We ran PBE on SiSn (Pmma) and found that its unit cell volume (4 atoms) is 110.7 Å³.
We ran PBEsol on ScAlN2 (P-4m2) and found that its unit cell volume is 49.58 Å³ and its number of formula units Z is 1.
We ran PET-OMat-S (machine-learned potential) on B7AlN8 (P3m1) and found that its unit cell volume is 104.3 Å³ and its number of atoms in the cell is 16.
We ran r²SCAN on Fe6GaAl5 (C2/m) and found that its unit cell volume (Z = 2) is 305.5 Å³.
We ran HSE06 on LiYC (P4/nmm) and found that its unit cell volume is 81.48 Å³ and its number of atoms in the cell is 6.
We ran MACE-MPA-0 (machine-learned potential) on perovskite strontium tin oxide (Pnma) and found that its unit cell volume is 274.3 Å³ and its number of atoms in the cell is 20.
When Sc4NiGe8 (Pmm2) is calculated with r²SCAN, the unit cell volume is 231.0 Å³, the number of atoms in the cell is 13 and the volume per atom is 17.77 Å³.
We ran r2SCAN+rVV10 on sodium tin tribromide (NaSnBr3) (R3c) and found that its unit cell volume (hexagonal axes) is 972.6 Å³ and its number of formula units Z is 6.
When silver indium ditelluride (AgInTe2) (C2) is calculated with SevenNet-0 (machine-learned potential), the unit cell volume is 281.6 Å³ and the number of atoms in the cell is 8.
When hexagonal chromium heminitride is calculated with r2SCAN+rVV10, the unit cell volume is 84.72 Å³ and the number of atoms in the cell is 9.
When wurtzite InN (P63mc) is calculated with SevenNet-0 (machine-learned potential), the unit cell volume (4 atoms) is 64.32 Å³ and the volume per atom is 16.08 Å³.
When Rb2InBiCl6 (R3) is calculated with MACE-MPA-0 (machine-learned potential), the unit cell volume (hexagonal axes) is 1122 Å³ and the number of atoms in the cell is 30.
When BaCaZrSnO6 (F-43m) is calculated with PBE, the unit cell volume (40 atoms) is 569.7 Å³ and the volume per atom is 14.24 Å³.
When potassium tetrafluorocobaltate(II) (K2CoF4) (C2/m) is calculated with r2SCAN+U, the unit cell volume is 215.5 Å³ and the number of atoms in the cell is 14.
When BiFeCl4 (C2/m) is calculated with r²SCAN, the unit cell volume (Z = 4) is 667.7 Å³ and the volume per atom is 27.82 Å³.
We ran PBEsol on CsCuGeF6 (P312) and found that its unit cell volume is 164.1 Å³ and its number of formula units Z is 1.
We ran r2SCAN0 on rubidium fluoroborate (RbBF4) (I4_1/amd) and found that its unit cell volume (24 atoms) is 351.6 Å³ and its volume per atom is 14.65 Å³.
We ran HSE06 on Y2CS (R-3m) and found that its unit cell volume (hexagonal axes) is 227.0 Å³ and its number of atoms in the cell is 12.
When Sr3Nb2O8 (R-3m) is calculated with MS2, the unit cell volume (hexagonal axes) is 608.9 Å³ and the number of atoms in the cell is 39.
We ran SevenNet-0 (machine-learned potential) on Sn2NbTiO6 (I4mm) (remark: doubtful: it relaxed to a cell whose proportions differ from the given one's by over 8%) and found that its unit cell volume is 287.0 Å³, its number of atoms in the cell is 20 and its volume per atom is 14.35 Å³.
When CaAuBi (F-43m) is calculated with r²SCAN, the unit cell volume is 329.4 Å³ and the number of atoms in the cell is 12.
When Pt4Pd3NiSi8 (Pm) is calculated with MACE-MPA-0 (machine-learned potential), the unit cell volume (Z = 1) is 235.0 Å³.
When Nb2Ru3Ga (P4/mmm) is calculated with r²SCAN, the unit cell volume is 90.18 Å³ and the number of formula units Z is 1.
We ran SOGGA on Sr2LaFe2RuO9 (P-3m1) and found that its unit cell volume is 170.4 Å³ and its number of atoms in the cell is 15.
We ran SevenNet-0 (machine-learned potential) on lutetium chromite (LuCrO3) (R-3c) and found that its unit cell volume (hexagonal axes, Z = 6) is 330.8 Å³ and its volume per atom is 11.03 Å³.
We ran r²SCAN on NiCoO2 (R-3m) and found that its unit cell volume (hexagonal axes) is 110.8 Å³, its number of atoms in the cell is 12 and its volume per atom is 9.230 Å³.
We ran r²SCAN on TiB2C2 (Pnnm) and found that its unit cell volume is 76.50 Å³, its number of atoms in the cell is 10 and its volume per atom is 7.650 Å³.
We ran r²SCAN on Zr10GaSb6 (P-31m) and found that its unit cell volume is 370.9 Å³ and its number of formula units Z is 1.
We ran r²SCAN on Bi2TaNbO8 (P2/c) and found that its unit cell volume (24 atoms) is 377.6 Å³.
When NaMn3(CO3)4 (P-1) is calculated with r2SCAN+U, the unit cell volume is 207.0 Å³ and the number of atoms in the cell is 20.
We ran RPBE on fluorite-type strontium difluoride and found that its unit cell volume is 213.8 Å³ and its number of formula units Z is 4.
When CdLuAsS (R3m) is calculated with sX-LDA, the unit cell volume (hexagonal axes) is 336.5 Å³ and the number of formula units Z is 3.